Within r2SCAN, β-K2SO4-type Ba2SiO4 is found to have a fixed-lattice dE_CBM/dT at room temperature of -0.39 meV/K, a zero-point renormalization of the conduction band minimum at fixed lattice parameters of -174 meV and a CBM renormalization at room temperature without thermal expansion of -243 meV.
Within r2SCAN, monoclinic Rh2NiMg8 [C2/m, no. 12] is found to have a Re(ε) at 633 nm of -3.3 and an ε2 at 633 nm of 16.